* ordered FeIn₀.₅Ga₁.₅Se₄ [C2, No. 5], nonmagnetic calculation: MS-PBEl (remark: doubtful: it includes the strain energy of another functional's geometry) relative energy vs. the run started from ferromagnetic order 1647 meV per Fe atom